Computed values

* Ni3GeAs (Pmmn): r2SCAN meta-GGA unit-cell volume 126.1 Å³, number of atoms in the cell 10
* intermetallic NbNi (Pmma): PET-OMat-S (machine-learned potential) unit cell volume 57.53 Å³, number of formula units Z 2
* YCoSn2 (Cmcm): SG4 cell volume V 319.9 Å³, number of formula units Z 4
* intermetallic La6PtGa2 (P-62m): r2SCAN meta-GGA cell volume (Z = 1) 266.5 Å³, volume per atom 29.61 Å³
* sodium gold phosphide (Na2AuP) (Cmcm): r2SCAN meta-GGA volume of the unit cell 344.8 Å³, number of formula units Z 4
* Ca(OH)2 (calcium dihydroxide) (Pna21): r²SCAN+D3 volume of the conventional unit cell (20 atoms) 206.6 Å³
* NbSnAs (P4/nmm): vdW-DF-C09 unit-cell volume 119.5 Å³, number of atoms in the cell 6
* indium boride (InB2) (P6/mmm): DFT-LDA unit cell volume (3 atoms) 33.59 Å³
* magnesium mercury telluride (MgHg3Te4) (P-43m): SCAN+rVV10 volume of the conventional unit cell (8 atoms) 269.6 Å³
* intermetallic ZrIrGa5 (P4/mmm): DFT (PBEsol) volume of the unit cell 118.1 Å³, number of atoms in the cell 7
* HfTa2S5Se (P3m1): PBE+D3(BJ) unit cell volume 179.2 Å³, number of formula units Z 1
* barium copper germanide (BaCuGe3) (I4mm): r²SCAN+SOC cell volume V 211.9 Å³, number of atoms in the cell 10, volume per atom 21.19 Å³
* thallium tin sulfide (TlSnS3) (P-1): r²SCAN+rVV10 volume of the unit cell (10 atoms) 259.6 Å³
* Ca3GeBr2 (C2/m): HSE06 hybrid DFT cell volume 723.1 Å³, number of atoms in the cell 24
* intermetallic Nb15Sn (Pm-3m): MACE-MPA-0 (machine-learned potential) cell volume 293.8 Å³, number of atoms in the cell 16
* copper titanium fluoride (Cu2TiF8) (C2/m): r²SCAN+U conventional cell volume (Z = 2) 260.5 Å³
* Ti2InC MAX phase: r²SCAN-L cell volume (Z = 2) 120.6 Å³
* francium gallium chloride (Fr2GaCl5) (I4mm): r²SCAN+rVV10 cell volume V (Z = 2) 554.1 Å³
* intermetallic Sc3Mg3Co (Fd-3m): r2SCAN meta-GGA unit cell volume 2429 Å³, number of formula units Z 16, volume per atom 21.69 Å³
* intermetallic CaAu4In2 (I4/mmm): HSE06 hybrid DFT conventional cell volume (Z = 2) 291.8 Å³
* rock-salt magnesium monosulfide: DFT (PBEsol) unit cell volume 139.1 Å³, number of formula units Z 4, volume per atom 17.38 Å³
* hafnium tin oxide (HfSn2O4) (P42/mbc): r2SCAN meta-GGA unit cell volume 481.9 Å³, number of formula units Z 4, volume per atom 17.21 Å³
* RbIBr2 (rubidium dibromoiodate) (R-3m): PET-MAD-S 1.6 (machine-learned potential) unit cell volume (hexagonal axes, Z = 3) 458.9 Å³
* zirconium titanium beryllium nitride (ZrTi2BeN) (Cmcm): r2SCAN meta-GGA unit cell volume 273.4 Å³, number of formula units Z 4, volume per atom 13.67 Å³